Simulation summary

## Ca-Mg-Au compound Ca2Mg3Au2 (No. 12)
r2SCAN meta-GGA results
Ca-site Vzz: -1.78 ×10²¹ V/m²
Ca-site field-gradient asymmetry parameter: 0.70
Ca NQCC (absolute value): 1.76 MHz
highest Ca NQR frequency: 0.357 MHz

## YMg2GeN (No. 123)
r2SCAN meta-GGA results
Y-site Vzz: -14.7 ×10²¹ V/m²
Y-site field-gradient asymmetry parameter: 0.00
Mg-site Vzz: -3.94 ×10²¹ V/m²
Mg-site field-gradient asymmetry parameter: 0.24
Mg NQCC (absolute value): 19.0 MHz
highest Mg NQR frequency: 5.62 MHz

## C11H18F3NO3 (No. 11)
r2SCAN+rVV10 results
N-site Vzz: 2.58 ×10²¹ V/m²
N-site field-gradient asymmetry parameter: 0.84
N NQCC (absolute value): 1.27 MHz
highest N NQR frequency: 1.22 MHz

## alpha-SrTa2O6
r2SCAN meta-GGA results
Sr-site Vzz: 7.18 ×10²¹ V/m²
Sr-site field-gradient asymmetry parameter: 0.10
Sr NQCC (absolute value): 53.0 MHz
highest Sr NQR frequency: 8.82 MHz
Ta-site Vzz: -10.8 ×10²¹ V/m²
Ta-site field-gradient asymmetry parameter: 0.53

## LiNb13O33 (lithium niobium oxide) (No. 12)
r2SCAN meta-GGA results
Li-site Vzz: 0.195 ×10²¹ V/m²
Li-site field-gradient asymmetry parameter: 0.50
Li NQCC (absolute value): 0.189 MHz
highest Li NQR frequency: 0.098 MHz

## BaAgAu2Si (barium silver gold silicide) (No. 123)
r2SCAN meta-GGA results
Si-site Vzz: -1.63 ×10²¹ V/m²
Si-site field-gradient asymmetry parameter: 0.00

## C19H15NOS2 (P21)
r2SCAN+rVV10 results
O-site Vzz: -13.5 ×10²¹ V/m²
O-site field-gradient asymmetry parameter: 0.40
O NQCC (absolute value): 8.38 MHz
highest O NQR frequency: 2.44 MHz
N-site Vzz: -6.21 ×10²¹ V/m²
N-site field-gradient asymmetry parameter: 0.26

## Cs2In2As2O7 (No. 44)
r2SCAN meta-GGA results
In-site Vzz: -5.17 ×10²¹ V/m²
In-site field-gradient asymmetry parameter: 0.73
In NQCC (absolute value): 96.5 MHz
highest In NQR frequency: 15.4 MHz
As-site Vzz: -23.3 ×10²¹ V/m²
As-site field-gradient asymmetry parameter: 0.06

## Nb-Pd-Pt compound NbPdPt (No. 47)
r2SCAN meta-GGA results
Pd-site Vzz: 4.40 ×10²¹ V/m²
Pd-site field-gradient asymmetry parameter: 0.34
Pd NQCC (absolute value): 70.2 MHz
highest Pd NQR frequency: 20.6 MHz

## Sc2HfSi2 (scandium hafnium silicide) (No. 127)
r2SCAN meta-GGA results
Sc-site Vzz: 0.41 ×10²¹ V/m²
Sc-site field-gradient asymmetry parameter: 0.78
Sc NQCC (absolute value): 2.16 MHz
highest Sc NQR frequency: 0.433 MHz
Hf-site Vzz: 16.4 ×10²¹ V/m²
Hf-site field-gradient asymmetry parameter: 0.00

## Y-Au-Al compound YAu3Al2 (No. 65)
r2SCAN meta-GGA results
Y-site Vzz: 5.73 ×10²¹ V/m²
Y-site field-gradient asymmetry parameter: 0.74
Al-site Vzz: 0.53 ×10²¹ V/m²
Al-site field-gradient asymmetry parameter: 0.92
Al NQCC (absolute value): 1.87 MHz
highest Al NQR frequency: 0.502 MHz

## BaSrPdO4 (barium strontium palladium oxide) (No. 107)
r2SCAN meta-GGA results
Ba-site Vzz: -2.94 ×10²¹ V/m²
Ba-site field-gradient asymmetry parameter: 0.00
Ba NQCC (absolute value): 16.7 MHz
highest Ba NQR frequency: 8.37 MHz
Sr-site Vzz: -1.06 ×10²¹ V/m²
Sr-site field-gradient asymmetry parameter: 0.00